First-principles data

Task: estimate the r2SCAN+rVV10 result for PuYI₆ in C2.
Answer: computed direct band gap 1.01 eV and computed E_g^SOC 0.84 eV

Q: What does DFT (PBEsol) give for WMoTa₁₀ in C2/m?
A: The softest optical mode frequency at q = 0 (negative if unstable) is 70.85 cm-1.

Task: estimate the HSE06 hybrid DFT result for interstitial Mn (Mnᵢ) diffusion in wurtzite AlN (charge state +2, unpaired electrons: 5).
Answer: migration barrier within the (0 0 1) plane 1.26 eV

Q: What does PBEsol+DMFT at 600 K give for V₂Ti₄Al₂Sr₇As₂O₁₇ in I4/mmm (double counting: following, bands: pbesol, kelvin: 600)?
A: The magnetic-ion contribution to the states at the poorer edge of the DMFT gap (0 if there is no gap or a wide band sets it) is 0.00 %.

Q: What does r2SCAN+rVV10 give for tetragonal HfSiO₄(101) on top of cubic AlP(110)?
A: The W_sep is 0.863 J m⁻², the shortest interatomic distance across the interface is 1.87 Å and the interfacial dipole energy is -1.01 eV.

Task: estimate the r2SCAN+rVV10 result for I4/mmm HfH2(101) on F-43m InAs(110).
Answer: shortest interatomic distance across the interface 2.49 Å and interfacial dipole energy -0.68 eV

Q: What does r2SCAN meta-GGA give for Zr5AgSb3 in P63/mcm?
A: The relative change in cell parameter a (%) for a relative volume change of 1% is 0.33 and the linear strain along c (%) per 1% increase in volume is 0.34.

Task: estimate the RPA@r2SCAN result for HfSi₅C₆ in R3.
Answer: enthalpy of formation -0.22 eV atom⁻¹